Calculated properties

| formula | symmetry | theory | result |
|---|---|---|---|
| MgZn2-type PuOs2 | - | DFT-r2SCAN | states at the Fermi level per eV per atom of its element (Pu 6d) 0.33; states at the Fermi level per eV per atom of its element (Pu 5f) 1.64; states at the Fermi level per eV per atom of its element (Os 5d) 0.77 |
| Zr3Ru4Al | Pmmm | DFT-r2SCAN | states at the Fermi level per eV per atom of its element (Zr 4d) 0.19; states at the Fermi level per eV per atom of its element (Ru 4d) 0.22; states at the Fermi level per eV per atom of its element (Al 3p) 0.21 |
| Zr3Co2NiAl3 | P-62m | DFT-r2SCAN | states at the Fermi level per eV per atom of its element (Zr 4d) 0.58; states at the Fermi level per eV per atom of its element (Co 3d) 0.53; states at the Fermi level per eV per atom of its element (Ni 3d) 0.38; states at the Fermi level per eV per atom of its element (Al 3p) 0.35 |
| MoNi2Rh6 | C2/m | DFT-r2SCAN | states at the Fermi level per eV per atom of its element (Mo 4d) 0.48; states at the Fermi level per eV per atom of its element (Ni 3d) 1.08; states at the Fermi level per eV per atom of its element (Rh 4d) 0.99 |
| RhPdAgIn | F-43m | DFT-r2SCAN | states at the Fermi level per eV per atom of its element (Rh 4d) 0.30; states at the Fermi level per eV per atom of its element (Pd 4d) 0.077; states at the Fermi level per eV per atom of its element (Ag 4d) 0.055; states at the Fermi level per eV per atom of its element (In 5s) 0.034; states at the Fermi level per eV per atom of its element (In 5p) 0.17 |
| MgPd2 | C2/m | DFT-r2SCAN | states at the Fermi level per eV per atom of its element (Pd 4d) 0.24 |
| Ta6MoPd | I4/mmm | DFT-r2SCAN | states at the Fermi level per eV per atom of its element (Ta 5d) 0.46; states at the Fermi level per eV per atom of its element (Mo 4d) 0.39; states at the Fermi level per eV per atom of its element (Pd 4d) 0.18 |
| Fe6Pd12Cu | R-3 | DFT-r2SCAN | states at the Fermi level per eV per atom of its element (Fe 3d) 0.92; states at the Fermi level per eV per atom of its element (Pd 4d) 0.28; states at the Fermi level per eV per atom of its element (Cu 3d) 0.19 |